Calculated properties

According to DFT (r2SCAN), Sc4Ga3Si (space group Pmm2) has a field gradient Vzz (Si) of -1.58 ×10²¹ V/m² and a field gradient's asymmetry (Si) of 0.61.

At the DFT (r2SCAN) level, Mg2Zn3Ga (space group Cm) shows a field gradient Vzz (Ga) of 5.22 ×10²¹ V/m², a field gradient's asymmetry (Ga) of 0.32, a quadrupole coupling size (Ga) of 21.6 MHz and a highest NQR line (Ga) of 11.0 MHz.

According to DFT (r2SCAN), La2Ni15Cu2 (space group R-3m) has a field gradient Vzz (La) of 7.02 ×10²¹ V/m², a field gradient's asymmetry (La) of 0.00, a quadrupole coupling size (La) of 35.0 MHz, a highest NQR line (La) of 7.50 MHz, a field gradient Vzz (Cu) of 3.05 ×10²¹ V/m² and a field gradient's asymmetry (Cu) of 0.00.

According to DFT (r2SCAN), V2CoIr (space group P4/mmm) has a field gradient Vzz (V) of -1.51 ×10²¹ V/m², a field gradient's asymmetry (V) of 0.88, a quadrupole coupling size (V) of 1.89 MHz, a highest NQR line (V) of 0.372 MHz, a field gradient Vzz (Co) of 2.39 ×10²¹ V/m² and a field gradient's asymmetry (Co) of 0.00.

According to DFT (r2SCAN), SrRh4Si4 (space group P4_2/nmc) has a field gradient Vzz (Sr) of -2.78 ×10²¹ V/m², a field gradient's asymmetry (Sr) of 0.00, a quadrupole coupling size (Sr) of 20.5 MHz, a highest NQR line (Sr) of 3.41 MHz, a field gradient Vzz (Rh) of -3.22 ×10²¹ V/m² and a field gradient's asymmetry (Rh) of 0.75.

At the DFT (r2SCAN) level, Mg2AuGe (space group Pmmn) shows a field gradient Vzz (Mg) of -0.12 ×10²¹ V/m², a field gradient's asymmetry (Mg) of 0.55, a quadrupole coupling size (Mg) of 0.564 MHz, a highest NQR line (Mg) of 0.161 MHz, a field gradient Vzz (Ge) of 2.56 ×10²¹ V/m² and a field gradient's asymmetry (Ge) of 0.06.

According to DFT (r2SCAN), LaMgZn2Ge2 (space group P-3m1) has a field gradient Vzz (Ge) of -3.13 ×10²¹ V/m², a field gradient's asymmetry (Ge) of 0.00, a quadrupole coupling size (Ge) of 14.8 MHz and a highest NQR line (Ge) of 2.47 MHz.

At the DFT (r2SCAN) level, Fr2BaZn3F12 (space group R-3m) shows a field gradient Vzz (Zn) of -1.90 ×10²¹ V/m², a field gradient's asymmetry (Zn) of 0.96, a quadrupole coupling size (Zn) of 5.59 MHz and a highest NQR line (Zn) of 1.49 MHz.

At the DFT (r2SCAN) level, TiVGeC (space group P6_3mc) shows a field gradient Vzz (C) of 0.03 ×10²¹ V/m².

According to DFT (r2SCAN), cubic BaZrO3 (space group Pm-3m) has a field gradient Vzz (Ba) of 0.00 ×10²¹ V/m², a field gradient Vzz (Zr) of 0.00 ×10²¹ V/m², a field gradient Vzz (O) of -1.07 ×10²¹ V/m², a field gradient's asymmetry (O) of 0.00, a quadrupole coupling size (O) of 0.665 MHz and a highest NQR line (O) of 0.200 MHz.

According to r²SCAN+rVV10, KHgSbBr6 (space group P312) has a field gradient Vzz (K) of -0.177 ×10²¹ V/m², a field gradient's asymmetry (K) of 0.00, a quadrupole coupling size (K) of 0.258 MHz, a highest NQR line (K) of 0.129 MHz and a field gradient's asymmetry (Sb) of 0.00.

At the r²SCAN+rVV10 level, La4IrTeS2 (space group P2/m) shows a field gradient Vzz (Te) of 2.51 ×10²¹ V/m² and a field gradient's asymmetry (Te) of 0.55.

According to r²SCAN+U, Ba2NiPaO6 (space group Fm-3m) has a field gradient Vzz (Ba) of 0.00 ×10²¹ V/m², a field gradient Vzz (Ni) of 0.00 ×10²¹ V/m², a field gradient Vzz (Pa) of 0.00 ×10²¹ V/m², a field gradient Vzz (O) of 4.98 ×10²¹ V/m², a field gradient's asymmetry (O) of 0.00 and a quadrupole coupling size (O) of 3.08 MHz.

According to DFT (r2SCAN), Ce2ReAl3 (space group P6_3/mmc) has a field gradient Vzz (Re) of -2.90 ×10²¹ V/m², a field gradient's asymmetry (Re) of 0.30, a quadrupole coupling size (Re) of 136 MHz, a highest NQR line (Re) of 40.1 MHz, a field gradient Vzz (Al) of -2.35 ×10²¹ V/m² and a field gradient's asymmetry (Al) of 0.09.

At the r²SCAN+rVV10 level, C4H12Cl4Se2Te (space group P2_1/c) shows a field gradient Vzz (Te) of -26.0 ×10²¹ V/m², a field gradient's asymmetry (Te) of 0.08, a field gradient Vzz (Se) of -26.1 ×10²¹ V/m² and a field gradient's asymmetry (Se) of 0.93.

According to DFT (r2SCAN), LaYCu2 (space group Amm2) has a field gradient Vzz (La) of -5.87 ×10²¹ V/m², a field gradient's asymmetry (La) of 0.53, a quadrupole coupling size (La) of 29.2 MHz, a highest NQR line (La) of 6.08 MHz, a field gradient Vzz (Y) of 4.30 ×10²¹ V/m² and a field gradient's asymmetry (Y) of 0.15.

At the r²SCAN+U level, CaCu(AsO4)(OH) (space group P2_12_12_1) shows a field gradient Vzz (As) of 5.47 ×10²¹ V/m², a field gradient's asymmetry (As) of 0.63, a quadrupole coupling size (As) of 41.1 MHz and a highest NQR line (As) of 21.9 MHz.

At the DFT (r2SCAN) level, Ba3YRhO6 (space group R-3c) shows a field gradient Vzz (Rh) of 2.70 ×10²¹ V/m², a field gradient's asymmetry (Rh) of 0.00, a field gradient Vzz (O) of 8.20 ×10²¹ V/m², a field gradient's asymmetry (O) of 0.08, a quadrupole coupling size (O) of 5.08 MHz and a highest NQR line (O) of 1.52 MHz.

According to DFT (r2SCAN), Y3Fe2Si4 (space group C2/m) has a field gradient Vzz (Fe) of 3.76 ×10²¹ V/m² and a field gradient's asymmetry (Fe) of 0.34.

According to DFT (r2SCAN), NbCuZnGa (space group Pmmm) has a field gradient Vzz (Nb) of 1.49 ×10²¹ V/m², a field gradient's asymmetry (Nb) of 0.17, a quadrupole coupling size (Nb) of 11.5 MHz, a highest NQR line (Nb) of 1.92 MHz, a field gradient Vzz (Cu) of 4.30 ×10²¹ V/m² and a field gradient's asymmetry (Cu) of 0.11.

According to DFT (r2SCAN), FeNiB2 (space group Amm2) has a field gradient Vzz (Fe) of -5.14 ×10²¹ V/m², a field gradient's asymmetry (Fe) of 0.06, a field gradient Vzz (Ni) of 2.21 ×10²¹ V/m², a field gradient's asymmetry (Ni) of 0.03, a quadrupole coupling size (Ni) of 8.66 MHz and a highest NQR line (Ni) of 4.33 MHz.

At the DFT (r2SCAN) level, Sr6RhAu2N (space group P21/c) shows a field gradient Vzz (Rh) of -1.82 ×10²¹ V/m², a field gradient's asymmetry (Rh) of 0.78, a field gradient Vzz (N) of 1.04 ×10²¹ V/m², a field gradient's asymmetry (N) of 0.58, a quadrupole coupling size (N) of 0.514 MHz and a highest NQR line (N) of 0.459 MHz.

According to DFT (r2SCAN), La3AgAu2 (space group P4/mmm) has a field gradient Vzz (Ag) of 1.01 ×10²¹ V/m² and a field gradient's asymmetry (Ag) of 0.00.

At the DFT (r2SCAN) level, AgNb3Se6 (space group P6_3/mcm) shows a field gradient Vzz (Ag) of -2.03 ×10²¹ V/m², a field gradient's asymmetry (Ag) of 0.07, a field gradient Vzz (Se) of -6.08 ×10²¹ V/m² and a field gradient's asymmetry (Se) of 0.95.

According to DFT (r2SCAN), ordered YMg0.75Cd0.25 (space group P4/mmm) has a field gradient Vzz (Cd) of -3.41 ×10²¹ V/m² and a field gradient's asymmetry (Cd) of 0.00.

According to DFT (r2SCAN), Sc4AuGaC2 (space group P-6m2) has a field gradient Vzz (Ga) of -19.5 ×10²¹ V/m², a field gradient's asymmetry (Ga) of 0.00, a quadrupole coupling size (Ga) of 80.8 MHz, a highest NQR line (Ga) of 40.4 MHz, a field gradient Vzz (C) of 0.61 ×10²¹ V/m² and a field gradient's asymmetry (C) of 0.00.

At the DFT (r2SCAN) level, Nb2Ge (space group Pnma) shows a field gradient Vzz (Ge) of -4.95 ×10²¹ V/m², a field gradient's asymmetry (Ge) of 0.41, a quadrupole coupling size (Ge) of 23.5 MHz and a highest NQR line (Ge) of 3.86 MHz.

According to r²SCAN+rVV10, Rb3Tl3ZnCl8 (space group R-3m) has a field gradient Vzz (Zn) of -0.123 ×10²¹ V/m², a field gradient's asymmetry (Zn) of 0.00, a quadrupole coupling size (Zn) of 0.362 MHz and a highest NQR line (Zn) of 0.109 MHz.

According to DFT (r2SCAN), SrAg2AlSi (space group Imm2) has a field gradient Vzz (Sr) of 2.75 ×10²¹ V/m², a field gradient's asymmetry (Sr) of 0.75, a quadrupole coupling size (Sr) of 20.3 MHz, a highest NQR line (Sr) of 3.22 MHz, a field gradient Vzz (Al) of 1.43 ×10²¹ V/m² and a field gradient's asymmetry (Al) of 0.73.

According to r²SCAN+rVV10, Ag3Bi2SnTe6 (space group C2/m) has a field gradient Vzz (Bi) of -1.70 ×10²¹ V/m², a field gradient's asymmetry (Bi) of 0.22, a quadrupole coupling size (Bi) of 17.3 MHz, a highest NQR line (Bi) of 2.88 MHz, a field gradient Vzz (Sn) of 0.85 ×10²¹ V/m² and a field gradient's asymmetry (Sn) of 0.58.

At the DFT (r2SCAN) level, LaCu2GaSn (space group P4/nmm) shows a field gradient Vzz (La) of 4.55 ×10²¹ V/m², a field gradient's asymmetry (La) of 0.00, a quadrupole coupling size (La) of 22.7 MHz, a highest NQR line (La) of 4.86 MHz, a field gradient Vzz (Ga) of -5.00 ×10²¹ V/m² and a field gradient's asymmetry (Ga) of 0.00.

According to r²SCAN+rVV10, Bi2Ge2Se5 (space group P-3m1) has a field gradient Vzz (Bi) of -0.158 ×10²¹ V/m², a field gradient's asymmetry (Bi) of 0.00, a quadrupole coupling size (Bi) of 1.61 MHz, a highest NQR line (Bi) of 0.269 MHz, a field gradient Vzz (Ge) of 0.165 ×10²¹ V/m² and a field gradient's asymmetry (Ge) of 0.00.